First-principles data

Zn2As2O7 (zinc pyroarsenate) [C2/c] by r2SCAN → energy separation ΔE to the next valence band 0.21 eV
Pb4BaS5 [Immm] by HSE06 → computed lowest direct bandgap 1.60 eV, bandgap calculated with spin–orbit coupling (SOC) 0.97 eV, computed lowest direct bandgap including spin-orbit interaction 0.97 eV
AlB2-type manganese diboride [P6/mmm] by PBEsol (remark: not the ground state) → polycrystalline longitudinal sound velocity 9.631 km/s, S-wave velocity of the polycrystalline material 5.696 km/s, Debye temperature (elastic) 967.2 K; vs measured: Debye temperature = 632 K (calorimetric, low-temperature specific heat)
Ca4S3 [R-3m] by MVS → computed E_gap 0.0 eV
BaAl2O4 (barium aluminate) [Pnma] by r2SCAN → compression modulus 132 GPa
RhEr2Si2 [C2/m] by r2SCAN → E_f -1.0 eV atom⁻¹
TaSi2 (tantalum disilicide) [P3212], Pd_Ta, on 1 of 9 sublattice sites by HSE06 (remark: doubtful: the average over energy may be far from the value at the Fermi level itself, and can even change the other way) → DOS near EF (about ±0.4 eV) 0.239 states/eV per atom
Rb2MoS4 (rubidium tetrathiomolybdate) [Pnma], (1 0 0) face, RbS2 termination above S, a half layer of Mo and Rb by r2SCAN+rVV10 → γ_surf 0.3 J/m^2